According to r²SCAN, Reuss's bound at 300 K, beryllium silicon nitride in #115 has a r2SCAN-calculated K$_{Reuss}$ at 300 K of 237.5 GPa.
According to r2SCAN, Ir$_3$WO$_8$ in #71 has a density of 11.32 g cm⁻³, a mean NN distance of 1.961 Å, a lattice parameter a of 6.296 Å, a b-axis lattice constant of 6.393 Å, a c of 6.475 Å and a mean bond length between the W site and its 6 nearest neighbours of 1.953 Å.
According to r²SCAN+rVV10, CsAu$_2$PS$_4$ in #23 has an electron effective mass for density of states calculations of 1.0 m_0, an effective density of states for electrons at T = 300 K of 2.6e+19 cm⁻³, a ΔE to next CB of 0.73 eV, a hole effective mass m$_h$* of 0.77 m_0, a hole density-of-states effective mass of 0.87 m_0 and an effective density of states in the valence band at 300 K of 2e+19 cm⁻³.
According to r2SCAN, Ni$_2$IrSi in #69 has a reflectance at 450 nm of 56 %, a reflectance at 550 nm of 58 %, a reflectance at 633 nm of 56 % and a reflectance at 650 nm of 57 %.